First-principles data

Within r2SCAN meta-GGA, Zr3SnN2 (P63/mmc) is found to have a DOS at the Fermi level (SOC included) of 0.29 per eV per atom.
TiIrPdAl (I-4m2) was studied in r2SCAN meta-GGA, where its DOS at the Fermi level (SOC included) equals 0.27 per eV per atom.
Ba5IrAg (C2/c) was studied in r2SCAN meta-GGA, where its DOS at the Fermi level (SOC included) equals 0.62 per eV per atom.
YHfNi10 (Pmmm) was studied in r2SCAN meta-GGA, where its DOS at the Fermi level (SOC included) equals 0.73 per eV per atom and its SOC-corrected cohesive energy equals 4.92 eV per atom.
Within r2SCAN meta-GGA, Y3Au7Ge4 (C2/m) is found to have a DOS at the Fermi level (SOC included) of 0.25 per eV per atom.
Within r2SCAN+rVV10, Tl5NpS4 (C2/m) is found to have a DOS at the Fermi level (SOC included) of 0.23 per eV per atom.
UB2C (Pmma) was studied in r2SCAN meta-GGA, where its DOS at the Fermi level (SOC included) equals 0.53 per eV per atom.
BaSrSb (P4/nmm) was studied in r2SCAN+rVV10, where its DOS at the Fermi level (SOC included) equals 0.10 per eV per atom.